DFT results

Crystal; Space group; Theory; Result
orthorhombic Cl2O2ScV; Pmm2; r2SCAN+U+rVV10; "average net Bader charge per Sc atom 2.07 e; average net Bader charge per V atom 1.90 e; average net Bader charge per O atom -1.32 e; average net Bader charge per Cl atom -0.66 e"
tetragonal BiInMg6; P4/mmm; DFT (r2SCAN); "average net Bader charge per Mg atom 1.08 e; average net Bader charge per In atom -3.84 e; average net Bader charge per Bi atom -2.61 e"
orthorhombic Ba2CuPd2; Immm; DFT (r2SCAN); "average net Bader charge per Ba atom 1.14 e; average net Bader charge per Pd atom -0.95 e; average net Bader charge per Cu atom -0.38 e"
triclinic CaLiO9P3; P-1; DFT (r2SCAN); "average net Bader charge per Li atom 0.92 e; average net Bader charge per Ca atom 1.69 e; average net Bader charge per P atom 3.88 e; average net Bader charge per O atom -1.58 e"
LaCoSi3; Cmmm; DFT (r2SCAN); "average net Bader charge per La atom 1.45 e; average net Bader charge per Co atom -0.73 e; average net Bader charge per Si atom -0.24 e"
rhombohedral Co3CuPd2Se8; R3m; DFT (r2SCAN); "average net Bader charge per Cu atom 0.46 e; average net Bader charge per Co atom 0.58 e; average net Bader charge per Pd atom 0.19 e; average net Bader charge per Se atom -0.32 e"
CoAlIrO6; P-31c; r2SCAN+U; "average net Bader charge per Co atom 1.60 e; average net Bader charge per Al atom 2.59 e; average net Bader charge per Ir atom 2.31 e; average net Bader charge per O atom -1.08 e"
ThWB4; Cmmm; DFT (r2SCAN); "average net Bader charge per Th atom 1.86 e; average net Bader charge per W atom 0.72 e; average net Bader charge per B atom -0.64 e"
cubic BeCd3S4; P-43m; DFT (r2SCAN); "average net Bader charge per Cd atom 0.92 e; average net Bader charge per Be atom 1.68 e; average net Bader charge per S atom -1.11 e"
CaTaNi10; Pmmm; DFT (r2SCAN); "average net Bader charge per Ca atom 1.35 e; average net Bader charge per Ta atom 1.50 e; average net Bader charge per Ni atom -0.28 e"
tetragonal InLa5Ni2; I4/mcm; DFT (r2SCAN); "average net Bader charge per La atom 0.95 e; average net Bader charge per Ni atom -1.48 e; average net Bader charge per In atom -1.79 e"
Rb8O5; C2/m; r2SCAN+rVV10; "average net Bader charge per Rb atom 0.78 e; average net Bader charge per O atom -1.24 e"
orthorhombic Mg2Ni2Y3; Cmmm; DFT (r2SCAN); "average net Bader charge per Y atom 1.28 e; average net Bader charge per Mg atom -0.37 e; average net Bader charge per Ni atom -1.55 e"
orthorhombic La2O6W; P212121; DFT (r2SCAN); "average net Bader charge per La atom 2.22 e; average net Bader charge per W atom 3.10 e; average net Bader charge per O atom -1.26 e"
orthorhombic La2Pd3Zn2; Cmcm; DFT (r2SCAN); "average net Bader charge per La atom 1.52 e; average net Bader charge per Pd atom -1.03 e; average net Bader charge per Zn atom 0.02 e"
tetragonal Br5K3Mg; I4/mcm; r2SCAN+rVV10; "average net Bader charge per K atom 0.86 e; average net Bader charge per Mg atom 1.69 e; average net Bader charge per Br atom -0.85 e"
tetragonal AuGaZr4; P4/mcc; DFT (r2SCAN); "average net Bader charge per Zr atom 0.82 e; average net Bader charge per Au atom -1.69 e; average net Bader charge per Ga atom -1.59 e"
SrRuRhSb2; I-4m2; DFT (r2SCAN); "average net Bader charge per Sr atom 1.42 e; average net Bader charge per Ru atom -0.47 e; average net Bader charge per Rh atom -0.63 e; average net Bader charge per Sb atom -0.16 e"
orthorhombic Pd5Pt2Zn; Pbam; DFT (r2SCAN); "average net Bader charge per Pd atom 0.00 e; average net Bader charge per Pt atom -0.32 e; average net Bader charge per Zn atom 0.67 e"
AgZn6Ga; R-3; DFT (r2SCAN); "average net Bader charge per Ag atom -0.36 e; average net Bader charge per Zn atom 0.08 e; average net Bader charge per Ga atom -0.14 e"
monoclinic BaGaLaS4; P21/m; r2SCAN+rVV10; "average net Bader charge per Ba atom 1.53 e; average net Bader charge per La atom 1.95 e; average net Bader charge per Ga atom 1.25 e; average net Bader charge per S atom -1.18 e"
monoclinic AsBiN; C2/m; r2SCAN+rVV10; "average net Bader charge per Bi atom 0.66 e; average net Bader charge per As atom -0.64 e; average net Bader charge per N atom -0.03 e"
monoclinic Ag2CrF8H2; C2/m; r2SCAN+U; "average net Bader charge per Ag atom 1.04 e; average net Bader charge per Cr atom 2.15 e; average net Bader charge per H atom 0.76 e; average net Bader charge per F atom -0.72 e"
CsCl-type CoSi; Pm-3m; DFT (r2SCAN); "average net Bader charge per Co atom -0.43 e; average net Bader charge per Si atom 0.43 e"